Calculated properties

formula	symmetry	theory	result
D019 InTi3	-	DFT-PBEsol	volume of the unit cell 139.7 Å³; number of formula units Z 2; volume per atom 17.46 Å³
B1 lead selenide	-	PET-OMAD-S (machine-learned potential)	volume of the unit cell 227.5 Å³; number of formula units Z 4
TiWSiGe3	C2	PET-OMAD-S (machine-learned potential)	volume of the unit cell 176.9 Å³; number of formula units Z 2
Ca2PdO4	Fd-3m	N12	volume of the unit cell 781.7 Å³; number of atoms in the cell 56